DFT results

With r²SCAN+D3(BJ), we obtain for C32H30O8S2 (P-1) (external pressure of 0.5 GPa) a lowest Γ-point phonon frequency excluding acoustic modes (imaginary reported as negative) of 36.77 cm^-1.